Crystal; Space group; Theory; Result
InLaAlSr; P4mm; LAK; "volume of the conventional unit cell 127.0 Å³; number of atoms in the cell 4; volume per atom 31.75 Å³"
Eu; Im-3m; RPBE; "unit cell volume 91.54 Å³; number of atoms in the cell 2"
GaAlNSb; P-4m2; r²SCAN; "volume of the unit cell 147.6 Å³; number of atoms in the cell 8; volume per atom 18.45 Å³"
Ni5Pt2Co; I4/mmm; PET-OMat-S (machine-learned potential); "unit cell volume 194.3 Å³; number of formula units Z 2; volume per atom 12.14 Å³"
Pd5Pt2Mn3; P4/mmm; PET-OMat-S (machine-learned potential); "unit cell volume 150.8 Å³; number of formula units Z 1; volume per atom 15.08 Å³"
Al3InP4; Pmm2; r²SCAN; "unit cell volume 173.2 Å³; number of formula units Z 1"
Ba3SnO4; Pnma; r²SCAN; cell volume (32 atoms) 683.5 Å³
Zn4CaS5; I-4m2; r²SCAN; "volume of the unit cell 429.8 Å³; number of formula units Z 2"
Si3GeSn2; Imm2; GGA-PBEsol; "unit cell volume (12 atoms) 298.0 Å³; volume per atom 24.84 Å³"
AlYO3; R3; GGA-PBE; "cell volume (hexagonal axes, Z = 6) 369.9 Å³; volume per atom 12.33 Å³"
RuCaSr2O6; I4/m; DFT-LDA; unit cell volume (Z = 2) 257.1 Å³
YN; P63/mmc; r2SCAN+SOC; "unit cell volume 68.58 Å³; number of atoms in the cell 4"
GaAlNAs; P3m1; TM; "cell volume 65.70 Å³; number of atoms in the cell 4; volume per atom 16.43 Å³"
Pb2OF5; C2/m; SevenNet-l3i5 (machine-learned potential); "cell volume V 544.3 Å³; number of formula units Z 4"
Ti6Sc2CuN7; P4332; r²SCAN; unit cell volume (Z = 4) 673.9 Å³
COSe; R3m; DFT-LDA; "volume of the conventional unit cell (hexagonal axes) 179.0 Å³; number of atoms in the cell 9"